DFT results

| formula | symmetry | system | functional | remark | result | experiment |
|---|---|---|---|---|---|---|
| tetragonal MnAu2 | #139 | - | TM | - | near-Fermi-level density of states (DOS, window half-width ≈ 0.2 eV) 0.293 states/eV per atom; mean Fermi velocity ⟨vF⟩ 8.616 10⁵ m/s; spin polarization P close to the Fermi level 2.58 %; highest spin moment of any atom 3.875 μB | ordered moment = 3.04 μB (tetragonal, for Mn, 290 K) |
| TaNi6As | P4/mmm | - | GGA-PBEsol | - | near-Fermi-level density of states (DOS, window half-width ≈ 0.2 eV) 0.738 states/eV per atom | - |
| tetragonal MgLa2 | #123 | - | HSE | - | near-Fermi-level density of states (DOS, window half-width ≈ 0.2 eV) 0.911 states/eV per atom | - |
| rhombohedral Pt2Pb5 | #166 | - | optB88-vdW | - | near-Fermi-level density of states (DOS, window half-width ≈ 0.2 eV) 0.508 states/eV per atom | - |
| orthorhombic Ti3S | #63 | - | OFR2 | - | near-Fermi-level density of states (DOS, window half-width ≈ 0.2 eV) 0.723 states/eV per atom | - |
| cubic Ba2FePbO6 | #225 | under 9 GPa | LAK | not the ground state | near-Fermi-level density of states (DOS, window half-width ≈ 0.2 eV) 0.109 states/eV per atom; spin polarization P close to the Fermi level 99.19 %; highest spin moment of any atom 3.486 μB | - |
| tetragonal YHfIr2 | #123 | - | rev-vdW-DF2 | - | near-Fermi-level density of states (DOS, window half-width ≈ 0.2 eV) 0.710 states/eV per atom; mean Fermi velocity ⟨vF⟩ 4.334 10⁵ m/s | - |
| tetragonal Pt4Cu2InGa | #139 | - | rev-vdW-DF2 | - | near-Fermi-level density of states (DOS, window half-width ≈ 0.2 eV) 0.237 states/eV per atom | - |
| tetragonal ScRhPt2 | #123 | +2% uniaxial strain parallel to [100] | optB88-vdW | - | near-Fermi-level density of states (DOS, window half-width ≈ 0.2 eV) 0.912 states/eV per atom; mean Fermi velocity ⟨vF⟩ 3.952 10⁵ m/s; strain energy Es 3.855 meV atom⁻¹; applied uniaxial stress (σ > 0 for tension) 3.917 GPa | - |
| tetragonal HfMnAu4 | #123 | under 4 GPa | vdW-DF | - | near-Fermi-level density of states (DOS, window half-width ≈ 0.2 eV) 0.426 states/eV per atom; spin polarization P close to the Fermi level 10.85 %; highest spin moment of any atom 4.071 μB | - |
| CaAuAlSi2 | I-4m2 | - | mBEEF | - | near-Fermi-level density of states (DOS, window half-width ≈ 0.2 eV) 0.184 states/eV per atom | - |
| tetragonal Nb3S2 | #139 | - | vdW-DF2 | - | near-Fermi-level density of states (DOS, window half-width ≈ 0.2 eV) 0.466 states/eV per atom; shear modulus (VRH average) 36.82 GPa; VRH Young's modulus 92.53 GPa; elastic tensor component C11 257.7 GPa; elastic tensor component C12 78.93 GPa; elastic tensor component C13 13.12 GPa | - |
| trigonal BaSrPd2P2(11-20) slab | #164 | 6.2-Å-thick slab | HSE | - | near-Fermi-level density of states (DOS, window half-width ≈ 0.2 eV) 0.414 states/eV per atom | - |
| Ti3Sn | Pm-3m | +1.2% biaxial strain in the (110) plane | GGA-PBEsol | - | near-Fermi-level density of states (DOS, window half-width ≈ 0.2 eV) 1.475 states/eV per atom; mean Fermi velocity ⟨vF⟩ 1.870 10⁵ m/s; strain energy Es 3.780 meV atom⁻¹; mean biaxial stress (tension positive) 2.817 GPa | - |
| orthorhombic Zr2TaSn | #63 | - | HISS | - | near-Fermi-level density of states (DOS, window half-width ≈ 0.2 eV) 0.632 states/eV per atom | - |
| tetragonal TiPt8 | #139 | +1% uniaxial strain parallel to [001] | r²SCAN | - | near-Fermi-level density of states (DOS, window half-width ≈ 0.2 eV) 0.895 states/eV per atom; strain energy Es 0.736 meV atom⁻¹; applied uniaxial stress (σ > 0 for tension) 1.666 GPa | - |
| trigonal Au2In2Sn | #156 | - | r²SCAN | - | near-Fermi-level density of states (DOS, window half-width ≈ 0.2 eV) 0.389 states/eV per atom | - |
| HfW2NbSi4 | Pmm2 | - | DFT-LDA | - | near-Fermi-level density of states (DOS, window half-width ≈ 0.2 eV) 0.538 states/eV per atom | - |
| monoclinic Sb4GaP3As2 | #8 | at the lattice parameters of In4GaP3As2 | GGA-PBEsol | - | near-Fermi-level density of states (DOS, window half-width ≈ 0.2 eV) 0.257 states/eV per atom | - |
| orthorhombic ScTi2N2 | #71 | - | GGA-PBEsol | - | near-Fermi-level density of states (DOS, window half-width ≈ 0.2 eV) 0.535 states/eV per atom | - |
| tetragonal IrPt4Al5 | #123 | - | GGA-PBEsol | - | near-Fermi-level density of states (DOS, window half-width ≈ 0.2 eV) 0.385 states/eV per atom | - |
| monoclinic ZrNb2Te6 | #12 | sheet, 1-layer | rVV10 | - | near-Fermi-level density of states (DOS, window half-width ≈ 0.2 eV) 0.648 states/eV per atom | - |
| orthorhombic Hf3Nb3Pt2 | #25 | - | r2SCAN+SOC | - | near-Fermi-level density of states (DOS, window half-width ≈ 0.2 eV) 0.583 states/eV per atom | - |
| hexagonal Zr2N2Te | #194 | (0001)-plane biaxial strain: -2% | GGA-PBEsol | - | near-Fermi-level density of states (DOS, window half-width ≈ 0.2 eV) 0.123 states/eV per atom; strain energy Es 13.23 meV atom⁻¹; mean biaxial stress (tension positive) -6.785 GPa | - |
| cubic TaRhCoZn | #216 | - | r²SCAN | - | near-Fermi-level density of states (DOS, window half-width ≈ 0.2 eV) 0.363 states/eV per atom; mean Fermi velocity ⟨vF⟩ 3.241 10⁵ m/s; spin polarization P close to the Fermi level 92.25 %; highest spin moment of any atom 1.169 μB | - |
| orthorhombic AuGe4 | #68 | (010)-plane biaxial strain: +1.2% | GGA-PBEsol | - | near-Fermi-level density of states (DOS, window half-width ≈ 0.2 eV) 0.382 states/eV per atom; strain energy Es 1.526 meV atom⁻¹; mean biaxial stress (tension positive) 1.034 GPa | - |
| TaW3Ru2 | Cmmm | on the lattice of TaW3Ag2 | r2SCAN+rVV10 | - | near-Fermi-level density of states (DOS, window half-width ≈ 0.2 eV) 1.208 states/eV per atom | - |
| tetragonal SrMg6Al2 | #123 | (001)-plane biaxial strain: +1.5% | rSCAN | doubtful | near-Fermi-level density of states (DOS, window half-width ≈ 0.2 eV) 0.338 states/eV per atom; strain energy Es 1.756 meV atom⁻¹ | - |
| monoclinic HfSnS2Se2 | #12 | - | rev-vdW-DF2 | - | near-Fermi-level density of states (DOS, window half-width ≈ 0.2 eV) 0.201 states/eV per atom | - |
| tetragonal CrNi5 | #123 | - | MS-B86bl | - | near-Fermi-level density of states (DOS, window half-width ≈ 0.2 eV) 1.131 states/eV per atom; spin polarization P close to the Fermi level -40.87 %; highest spin moment of any atom 0.790 μB | - |
| tetragonal CeAgAuGa2 | #129 | - | GGA-PBEsol | - | near-Fermi-level density of states (DOS, window half-width ≈ 0.2 eV) 2.038 states/eV per atom; spin polarization P close to the Fermi level 63.20 %; highest spin moment of any atom 0.667 μB | - |
| trigonal In2SnSTe2 | #156 | - | AM05 | - | near-Fermi-level density of states (DOS, window half-width ≈ 0.2 eV) 0.405 states/eV per atom | - |